[HSE] Ac1 Ba2 O6 Sb1 in C2/m: calculated minimum direct band gap = 5.61 eV, calculated band gap in the presence of spin-orbit coupling = 5.17 eV, calculated minimum direct band gap with spin-orbit coupling = 5.62 eV